Calculated properties

[r2SCAN+SOC] A15 AuTa3: volume of the unit cell (8 atoms) = 140.9 Å³, volume per atom = 17.61 Å³
[SevenNet-l3i5 (machine-learned potential)] ZnMg3Si4N8 (space group R-3m, #166): volume of the unit cell (hexagonal axes) = 417.1 Å³, number of formula units Z = 3